{"formula": "ZnFe7O8", "sg": "#13", "xc": "r2SCAN+U", "energy of formation [eV/atom]": -1.4}
{"formula": "KMgFe4As4", "sg": "#123", "xc": "r²SCAN", "energy of formation [eV/atom]": -0.2}
{"formula": "AgCuS", "sg": "Cmcm", "xc": "r²SCAN", "energy of formation [eV/atom]": -0.2}
{"formula": "NaH", "sg": "P63/mmc", "xc": "r²SCAN", "energy of formation [eV/atom]": -0.2, "experiment": "NaH (Fm-3m): formation enthalpy = -56 kJ/mol (298 K, calorimetry)"}
{"formula": "BaSnS2", "sg": "R-3m", "xc": "r2SCAN+rVV10", "energy of formation [eV/atom]": -1.4}
{"formula": "NaLi2PS4", "sg": "P-42m", "xc": "HSE06", "energy of formation [eV/atom]": -1.0}
{"formula": "RbCu2FeS3", "sg": "Pmm2", "xc": "r2SCAN+rVV10", "energy of formation [eV/atom]": -0.7}
{"formula": "ordered Cs0.5Rb0.5Te", "sg": "#123", "xc": "r²SCAN", "energy of formation [eV/atom]": -1.0}